Zr3Ti in Pmmn | r2SCAN | intraband plasma frequency 3.28 eV | root-mean-square Fermi velocity 3.30 ×10⁵ m/s | ρ·λ 16.5 ×10⁻¹⁶ Ω m² | lowest free-carrier plasma energy 3.16 eV | maximum plasma frequency 3.46 eV | ρλ product along the best axis 14.0 ×10⁻¹⁶ Ω m²
intermetallic Mg3Ag3Sn in P63/m | r2SCAN | intraband plasma frequency 4.87 eV | root-mean-square Fermi velocity 7.94 ×10⁵ m/s | ρ·λ 18.0 ×10⁻¹⁶ Ω m² | lowest free-carrier plasma energy 4.76 eV | maximum plasma frequency 5.08 eV | ρλ product along the best axis 16.3 ×10⁻¹⁶ Ω m²
Pt6AlSn in P4/mmm | r2SCAN | intraband plasma frequency 2.78 eV | root-mean-square Fermi velocity 3.06 ×10⁵ m/s | ρ·λ 20.9 ×10⁻¹⁶ Ω m² | lowest free-carrier plasma energy 2.69 eV | maximum plasma frequency 2.82 eV | ρλ product along the best axis 20.3 ×10⁻¹⁶ Ω m²
intermetallic Mg14HfCu in Amm2 | r2SCAN | intraband plasma frequency 3.54 eV | root-mean-square Fermi velocity 5.22 ×10⁵ m/s | ρ·λ 22.3 ×10⁻¹⁶ Ω m² | lowest free-carrier plasma energy 2.71 eV | maximum plasma frequency 3.98 eV | ρλ product along the best axis 18.4 ×10⁻¹⁶ Ω m²
lanthanum bismuth arsenide (La4Bi3As) in Cmmm | r²SCAN+rVV10 | intraband plasma frequency 0.92 eV | root-mean-square Fermi velocity 3.76 ×10⁵ m/s | ρ·λ 236 ×10⁻¹⁶ Ω m² | lowest free-carrier plasma energy 0.85 eV | maximum plasma frequency 1.01 eV | ρλ product along the best axis 198 ×10⁻¹⁶ Ω m²
scandium palladium phosphide (ScPdP) in Pnma | r2SCAN | intraband plasma frequency 0.63 eV | root-mean-square Fermi velocity 2.88 ×10⁵ m/s | ρ·λ 398 ×10⁻¹⁶ Ω m² | lowest free-carrier plasma energy 0.41 eV | maximum plasma frequency 0.84 eV | ρλ product along the best axis 229 ×10⁻¹⁶ Ω m²
intermetallic Sc6RuIn5 in Cmmm | r2SCAN | intraband plasma frequency 1.99 eV | root-mean-square Fermi velocity 2.73 ×10⁵ m/s | ρ·λ 37.6 ×10⁻¹⁶ Ω m² | lowest free-carrier plasma energy 1.82 eV | maximum plasma frequency 2.14 eV | ρλ product along the best axis 33.5 ×10⁻¹⁶ Ω m²
Y2Co12Si7 in P-6 | r2SCAN | intraband plasma frequency 1.55 eV | root-mean-square Fermi velocity 1.39 ×10⁵ m/s | ρ·λ 32.1 ×10⁻¹⁶ Ω m² | lowest free-carrier plasma energy 1.23 eV | maximum plasma frequency 2.05 eV | ρλ product along the best axis 18.8 ×10⁻¹⁶ Ω m²
zirconium vanadium silicide (ZrVSi) in I4/mmm | r2SCAN | intraband plasma frequency 3.33 eV | root-mean-square Fermi velocity 4.06 ×10⁵ m/s | ρ·λ 18.9 ×10⁻¹⁶ Ω m² | lowest free-carrier plasma energy 2.47 eV | maximum plasma frequency 3.69 eV | ρλ product along the best axis 15.8 ×10⁻¹⁶ Ω m²
intermetallic MgNi6Al5 in Immm | r2SCAN | intraband plasma frequency 6.26 eV | root-mean-square Fermi velocity 6.46 ×10⁵ m/s | ρ·λ 8.42 ×10⁻¹⁶ Ω m² | lowest free-carrier plasma energy 6.01 eV | maximum plasma frequency 6.41 eV | ρλ product along the best axis 8.06 ×10⁻¹⁶ Ω m²
Ag3Bi8S13 in C2/m | r²SCAN+rVV10 | intraband plasma frequency 1.64 eV | root-mean-square Fermi velocity 4.04 ×10⁵ m/s | ρ·λ 85.0 ×10⁻¹⁶ Ω m² | lowest free-carrier plasma energy 0.37 eV | maximum plasma frequency 2.64 eV | ρλ product along the best axis 37.3 ×10⁻¹⁶ Ω m²
hafnium molybdenum boride (Hf9Mo4B) in P63/mmc | r2SCAN | intraband plasma frequency 1.93 eV | root-mean-square Fermi velocity 2.29 ×10⁵ m/s | ρ·λ 31.8 ×10⁻¹⁶ Ω m² | lowest free-carrier plasma energy 1.72 eV | maximum plasma frequency 2.30 eV | ρλ product along the best axis 21.7 ×10⁻¹⁶ Ω m²